formula	symmetry	case	experiment	functional	remark	result
trigonal Ge1 Si3	P3m1	phosphorus substituting for silicon (P_Si) (next to 1 Ge and 3 Si), 1 of 27 replaced	-	GFN1-xTB (tight binding)	-	calculated widest band gap in the vicinity of the Fermi level 0.273 eV; calculated E_gap (HOMO-LUMO) 0.000 eV
cotunnite-type PbF2	-	-	PbF2 (phase not stated): band gap = 5.8 eV (300 K)	PBE0@PBE	-	calculated widest band gap in the vicinity of the Fermi level 6.263 eV; calculated E_gap (HOMO-LUMO) 6.263 eV
galena (PbS)	Fm-3m	-	band gap = 0.41 eV (bulk)	hybrid DFT (HSE06)	-	calculated widest band gap in the vicinity of the Fermi level 0.886 eV; calculated E_gap (HOMO-LUMO) 0.886 eV
rhombohedral Cd1 Mg1 S4 Zn2	R3m	-	-	DFT (PBE)	-	calculated widest band gap in the vicinity of the Fermi level 1.616 eV; calculated E_gap (HOMO-LUMO) 1.616 eV
bronze-phase TiO2	-	nitrogen substituting for oxygen (N_O) (site 3 of 4), dopant: N, 12.5%	TiO2 (TiO2 (B), C2/m): band gap = 3.0 eV (n-type)	hybrid DFT (HSE06)	doubtful	calculated widest band gap in the vicinity of the Fermi level 1.819 eV
grattarolaite (Fe3PO7)	R3m	neutral Cu interstitial, 33-atom cell	-	DFT (PBE)	not the ground state	calculated widest band gap in the vicinity of the Fermi level 0.308 eV
rhombohedral Mg1 Se2 Zn1	R3m	neutral missing selenium atom (v_Se) (next to 3 Mg and 1 Zn), periodic cell with 28 atoms	-	DFT (r2SCAN)	-	calculated widest band gap in the vicinity of the Fermi level 2.154 eV; calculated E_gap (HOMO-LUMO) 2.154 eV
cubic Al3 N4 Sc1	Pm-3m	-	-	hybrid DFT (HSE06)	-	calculated widest band gap in the vicinity of the Fermi level 3.466 eV; calculated E_gap (HOMO-LUMO) 3.466 eV
hexagonal Al1 Ga1 In2 O6	P-6m2	-	-	AM05	-	calculated widest band gap in the vicinity of the Fermi level 1.774 eV; calculated E_gap (HOMO-LUMO) 1.774 eV
rhombohedral Ge1 Sb2 Te4	R3m	iodine substituting for tellurium (I_Te) (next to 3 Ge and 3 Sb), dopant: I, 6.25%	-	rev-vdW-DF2	-	calculated widest band gap in the vicinity of the Fermi level 0.218 eV; calculated E_gap (HOMO-LUMO) 0.000 eV
SnGe4STe4	Cm	Se substituting for Te (site 2 of 4), 1 in 12	-	HSE06@PBE	-	calculated widest band gap in the vicinity of the Fermi level 0.863 eV; calculated E_gap (HOMO-LUMO) 0.863 eV
monoclinic Mg1 O6 Sn5	Cm	-	-	HSE06+D3(BJ)-ATM	-	calculated widest band gap in the vicinity of the Fermi level 1.289 eV; calculated E_gap (HOMO-LUMO) 1.289 eV